Task: estimate the SevenNet-l3i5 (machine-learned potential) result for Al3Ga2Sb5 in C2.
Answer: cell volume V 599.7 Å³ and number of atoms in the cell 20

Q: What does r2SCAN give for Ta14SiGe in Cmmm?
A: The cell volume V is 565.3 Å³ and the number of formula units Z is 2.